Computed values

Sm2MnTiO6 in P21/c | r2SCAN+U | highest phonon frequency: 675 cm-1 | mean phonon frequency: 320 cm-1 | Debye temperature of the mean phonon frequency: 614 K | widest phonon gap: 17 cm-1 | zero point energy: 59.5 meV/atom | isochoric specific heat at 298 K: 0.400 J/(g K)